Within r2SCAN+rVV10, a K (110) coating on TiN (110) (rock salt structure) is found to have a work of separation W_sep of 1.02 J m-2, a work of adhesion (capped at twice the metal surface energy) of 0.26 J m-2, a Young contact angle θ_Y of 0 degrees and a separation between the metal and substrate slabs of 2.45 Å.

triclinic AmO16Zr7 [P1] was studied in r²SCAN, where its magnitude of the Am spin magnetic moment with spin-orbit coupling equals 4.33 μ_B and its total spin magnetic moment with spin-orbit coupling equals 4.84 μB per formula unit.